compound & symmetry & case & theory & result \\
\hline
Ca2Ni15Cu2 & R-3m & - & r2SCAN & E_hull 19 meV per atom; cohesive energy 4.34 eV atom⁻¹; DOS(EF) 0.97 per eV per atom; bare linear specific-heat coefficient γb 43.5 mJ/(mol K²); density ρ 7.65 g/cc \\
Ca2NbIr3 & P63/mmc & - & r2SCAN & E_hull 0.0 meV per atom; cohesive energy 5.91 eV atom⁻¹; DOS(EF) 0.54 per eV per atom; bare linear specific-heat coefficient γb 7.56 mJ/(mol K²); density ρ 11.16 g/cc; spin-orbit-corrected formation energy per atom -0.575 eV atom⁻¹ \\
Sr3Al2P4 & C2/c & - & r2SCAN & S_vib(50 K) 25.2 J/(mol K); S_vib(100 K) 83.7 J/(mol K); S_vib(200 K) 189.0 J/(mol K); S_vib(298 K) 266.4 J/(mol K); S_vib(600 K) 414.9 J/(mol K); S_vib(1000 K) 527.4 J/(mol K) \\
V3Br7Cl & P3m1 & - & r2SCAN+U+rVV10 & E_hull 16 meV per atom; DOS(EF) 0.58 per eV per atom; bare linear specific-heat coefficient γb 15.2 mJ/(mol K²); density ρ 4.35 g/cc \\
Ta6Fe7 mu phase(10-11) surface & - & thickness t = 8.2 Å & PBEsol+DMFT & linear specific heat coefficient γ 163.8 mJ/(mol K²) \\
Ag2CdSiSe3S & Cm & - & r2SCAN+rVV10 & S_vib(50 K) 71.2 J/(mol K); S_vib(100 K) 144.8 J/(mol K); S_vib(200 K) 251.2 J/(mol K); S_vib(298 K) 322.4 J/(mol K); S_vib(600 K) 456.8 J/(mol K); S_vib(1000 K) 556.8 J/(mol K) \\
WIrCo2(010) surface & Cmcm & thickness t = 8.9 Å & PBEsol+DMFT & linear specific heat coefficient γ 25.100 mJ/(mol K²) \\
BiWO4F & C2/m & - & r2SCAN & molar heat capacity at constant volume at 50 K 46.2 J/(mol K); molar heat capacity at constant volume at 100 K 82.6 J/(mol K); molar heat capacity at constant volume at 200 K 120.4 J/(mol K); molar heat capacity at constant volume at 298 K 138.6 J/(mol K); molar heat capacity at constant volume at 600 K 161.7 J/(mol K); molar heat capacity at constant volume at 1000 K 169.4 J/(mol K) \\
Sc2IrCo & P4/mmm & P4/mmm order with 33% unlike pairs & PBEsol+DMFT & linear specific heat coefficient γ 5.684 mJ/(mol K²) \\
Hf3Fe2Si3 & Cmcm & - & PBEsol+DMFT at 600 K with a fixed double counting & relative DMFT spectral weight of the magnetic ions at the poorer gap edge (taken as 0 for no gap or a gap set by a wide band) 0.00 %; electronic heat capacity coefficient by DMFT 20.72 mJ/(mol K²) \\
ordered MnGaAl0.5In0.5 & Amm2 & - & PBEsol+DMFT & linear specific heat coefficient γ 32.25 mJ/(mol K²) \\
LuNb2Al4 & I4/mmm & - & PBEsol+DMFT & linear specific heat coefficient γ 7.483 mJ/(mol K²) \\
Hf3Ni2Rh & Cmmm & - & r2SCAN & E_hull 92 meV per atom; cohesive energy 6.20 eV atom⁻¹; DOS(EF) 0.64 per eV per atom; bare linear specific-heat coefficient γb 9.12 mJ/(mol K²); density ρ 12.83 g/cc; spin-orbit-corrected formation energy per atom -0.566 eV atom⁻¹ \\
GaTi3N2 & P63/mmc & - & r2SCAN, quasi-harmonic to first order, at constant pressure, with the electrons' part, if any & heat capacity at constant pressure at room temperature (r2SCAN) 121.8 J/(mol K) \\
CoO2 & Pnnm & - & r2SCAN, quasi-harmonic to first order, at constant pressure, with the electrons' part, if any & heat capacity at constant pressure at room temperature (r2SCAN) 50.7 J/(mol K) \\
HfNiRhAl & F-43m & - & r2SCAN & E_hull 54 meV per atom; cohesive energy 5.83 eV atom⁻¹; DOS(EF) 0.31 per eV per atom; bare linear specific-heat coefficient γb 2.96 mJ/(mol K²); density ρ 10.37 g/cc; spin-orbit-corrected formation energy per atom -0.822 eV atom⁻¹ \\
Ti4CoCu & P4/mmm & - & PBEsol+DMFT & linear specific heat coefficient γ 13.488 mJ/(mol K²) \\
MgYScCo2 & I-4m2 & - & PBEsol+DMFT & linear specific heat coefficient γ 8.595 mJ/(mol K²) \\
Ca5In2P6 & Pbam & - & r2SCAN & molar heat capacity at constant volume at 50 K 73 J/(mol K); molar heat capacity at constant volume at 100 K 182 J/(mol K); molar heat capacity at constant volume at 200 K 273 J/(mol K); molar heat capacity at constant volume at 298 K 299 J/(mol K); molar heat capacity at constant volume at 600 K 317 J/(mol K); molar heat capacity at constant volume at 1000 K 322 J/(mol K) \\
Ca3Au2Sn & P4/mmm & - & r2SCAN & E_hull 35 meV per atom; cohesive energy 3.51 eV atom⁻¹; DOS(EF) 0.44 per eV per atom; bare linear specific-heat coefficient γb 6.30 mJ/(mol K²); density ρ 7.03 g/cc; spin-orbit-corrected formation energy per atom -0.786 eV atom⁻¹ \\
Ta2V & Cmcm & - & r2SCAN & E_hull 55 meV per atom; cohesive energy 6.88 eV atom⁻¹; DOS(EF) 0.52 per eV per atom; bare linear specific-heat coefficient γb 3.63 mJ/(mol K²); density ρ 13.67 g/cc; spin-orbit-corrected formation energy per atom -0.026 eV atom⁻¹ \\
Ni3Rh2 & I4/mmm & - & r2SCAN & E_hull 31 meV per atom; cohesive energy 4.94 eV atom⁻¹; DOS(EF) 0.91 per eV per atom; bare linear specific-heat coefficient γb 10.70 mJ/(mol K²); density ρ 10.48 g/cc \\
Y2Sn3Sb & Amm2 & element: Sn & r2SCAN+rVV10, harmonic & high-to-low edge ratio of the lowest-lying vibrational band gap at the r2SCAN level (1 if no gap opens) 1; zero-point vibrational energy (ZPVE) from the r2SCAN meta-GGA 21.3 meV per atom; entropy of lattice vibrations at 298 K at the r2SCAN level 250.2 J/(mol K); mean vibration frequency of tin atoms with the r²SCAN meta-GGA 103 cm⁻¹; mean force constant of Sn (r2SCAN) 82 N/m; 1D u_rms(Sn) at 0 K (r2SCAN) 0.04 Å \\
BaNbF7 & P21/m & - & r2SCAN & molar heat capacity at constant volume at 50 K 51.3 J/(mol K); molar heat capacity at constant volume at 100 K 97.2 J/(mol K); molar heat capacity at constant volume at 200 K 158.4 J/(mol K); molar heat capacity at constant volume at 298 K 187.2 J/(mol K); molar heat capacity at constant volume at 600 K 213.3 J/(mol K); molar heat capacity at constant volume at 1000 K 220.5 J/(mol K) \\